DFT results

At the r2SCAN meta-GGA level, YbFe2Al10 [Cmcm] shows a net magnetic moment of 0.0 μB per atom.
At the r²SCAN+rVV10 level, Pt2ThSe4 [Cmmm] shows a net magnetic moment of 0.0 μB per atom.
According to r2SCAN meta-GGA, ZrFeRu4 [F-43m] (on the lattice of ZrFeCo4) has a net magnetic moment of 0.7 μB per atom.
According to r2SCAN meta-GGA, tetragonal Zn2PI [I-42d, tetragonal] has a net magnetic moment of 0.0 μB per atom.
At the r2SCAN meta-GGA level, cubic TaCo4Au [F-43m, cubic] shows a net magnetic moment of 1.0 μB per atom.
According to r2SCAN meta-GGA, W2NiIr9 [P4/mmm] has a net magnetic moment of 0.0 μB per atom.
According to r2SCAN meta-GGA, monoclinic Y7ScO12 [C2/c, monoclinic] has a net magnetic moment of 0.0 μB per atom.
At the HISS level, hexagonal SmAgPb [P63mc, hexagonal] shows a net magnetic moment of 1.7 μB per atom.
At the HSE06 hybrid DFT level, RuFeP2 [Pmc21] shows a net magnetic moment of 0.2 μB per atom.
At the r²SCAN+rVV10 level, BeAl2Se4 [Pnma] shows a net magnetic moment of 0.0 μB per atom.
According to HSE06 hybrid DFT, tetragonal Zn2SnO4 [P4122, tetragonal] has a net magnetic moment of 0.0 μB per atom.
At the r²SCAN+rVV10 level, tetragonal CdFe2Te4 [I-4, tetragonal] shows a net magnetic moment of 0.0 μB per atom.
At the r²SCAN+rVV10 level, monoclinic Tl5NpS4 [C2/m, monoclinic] shows a net magnetic moment of 0.4 μB per atom.
At the r2SCAN meta-GGA level, BaV12S16 [Cm] shows a net magnetic moment of 0.0 μB per atom.
At the r2SCAN meta-GGA level, trigonal HfZr2Mn9 [P3m1, trigonal] shows a net magnetic moment of 0.0 μB per atom.
According to r2SCAN meta-GGA, GeIrO4 [Cmmm] (remark: the magnetic order is undecided) has a net magnetic moment of 0.0 μB per atom.